{"formula": "Cd₂Mg₂S₃Te", "sg": "R3m, rhombohedral", "xc": "r²SCAN", "volume of the unit cell (hexagonal axes) [Å³]": 637.2, "number of formula units Z": 3, "volume per atom [Å³]": 26.55}
{"formula": "RhSn₂ intermetallic", "sg": "I4/mcm, tetragonal", "xc": "HSE", "volume of the unit cell [Å³]": 232.7, "number of formula units Z": 4, "volume per atom [Å³]": 19.39}
{"formula": "titanium(III) oxide chloride", "sg": "Pmmn, orthorhombic", "xc": "r²SCAN+D3(BJ)", "volume of the conventional unit cell [Å³]": 96.22, "number of formula units Z": 2}
{"formula": "TiRuPdGa intermetallic", "sg": "I4̄m2, tetragonal", "xc": "r²SCAN", "volume of the conventional unit cell (Z = 2) [Å³]": 114.5}
{"formula": "BrCl₂ScY", "sg": "C2/m, monoclinic", "xc": "r²SCAN+rVV10", "unit cell volume [Å³]": 537.2, "number of atoms in the cell": 20, "volume per atom [Å³]": 26.86}
{"formula": "B₂MnO₆Zr", "sg": "R3̄, rhombohedral", "xc": "r²SCAN+U", "conventional cell volume (hexagonal axes) [Å³]": 312.6, "number of formula units Z": 3, "volume per atom [Å³]": 10.42}
{"formula": "RaCl2", "sg": "P4/nmm", "xc": "rev-vdW-DF2", "unit cell volume (6 atoms) [Å³]": 190.0}
{"formula": "nickel gold telluride (Ni₃Au₃Te₈)", "sg": "R3̄m, rhombohedral", "xc": "r²SCAN+rVV10", "volume of the unit cell (hexagonal axes, Z = 3) [Å³]": 1036, "volume per atom [Å³]": 24.66}
{"formula": "potassium bromoplatinite", "sg": "P4/mmm, tetragonal", "xc": "GGA-PBEsol", "cell volume V (Z = 1) [Å³]": 231.7}
{"formula": "lanthanum thulium oxide (LaTmO₃)", "sg": "Pnma, orthorhombic", "xc": "GGA-PBE", "volume of the unit cell (Z = 4) [Å³]": 300.0, "volume per atom [Å³]": 15.00}
{"formula": "MgMoS4", "sg": "P2/c", "xc": "r²SCAN", "volume of the unit cell [Å³]": 244.3, "number of formula units Z": 2, "volume per atom [Å³]": 20.36}
{"formula": "S₂SeSn₄Te", "sg": "Cm, monoclinic", "xc": "PET-OMAD-S (machine-learned potential)", "cell volume [Å³]": 417.8, "number of formula units Z": 2}
{"formula": "hafnium nickel antimonide (Hf₆NiSb₂)", "sg": "P6̄2m, hexagonal", "xc": "r²SCAN", "cell volume V (9 atoms) [Å³]": 184.4}
{"formula": "yttrium nickel germanide (YNiGe₃)", "sg": "Cmmm, orthorhombic", "xc": "MS2", "volume of the conventional unit cell (Z = 4) [Å³]": 350.6}
{"formula": "calcium magnesium tin sulfide (Ca₂MgSn₂S₅)", "sg": "R3̄m, rhombohedral", "xc": "r²SCAN+rVV10", "unit cell volume (hexagonal axes) [Å³]": 676.8, "number of formula units Z": 3}
{"formula": "Zr₂Ni₃Sn₂ intermetallic", "sg": "R3m, rhombohedral", "xc": "r²SCAN", "volume of the unit cell (hexagonal axes) [Å³]": 357.2, "number of atoms in the cell": 21}